Calculations on RuY₃I₃ (space group #11) with r²SCAN+rVV10 yield an elastic modulus c11 of 54.7 GPa, an elastic modulus c12 of 20.6 GPa, an elastic modulus c13 of 14.5 GPa, an elastic modulus c22 of 66.6 GPa, an elastic modulus c23 of 18.6 GPa and an elastic modulus c33 of 54.4 GPa.
With HSE06, we obtain for Na₃LaTe₃ (space group #148) a strong-absorption edge at α = 10 × 10⁴ cm⁻¹ of 3.327 eV, a reflectance at 589 nm of 17.78 %, a refractive index at a wavelength of 589 nm of 2.458, an Im(ñ) at 589 nm of 0.000, a refractive index at a wavelength of 193 nm of 1.516 and an Im(ñ) at 193 nm of 1.916.
Calculations on Ga₄BaSb₂O₁₂ (space group #87) (600 K) with r2SCAN yield a 50% quantile of the κ_L-weighted phonon frequency distribution of 59 1/cm and a 90% quantile of the κ_L-weighted phonon frequency distribution of 216 1/cm.
Calculations on C₁₆H₁₀Se₄ (space group #14) with r²SCAN+rVV10 yield an energy above the convex hull of 230 meV atom⁻¹, a crystal binding energy relative to isolated atoms of 5.13 eV/atom and a density of 2.41 g cm⁻³.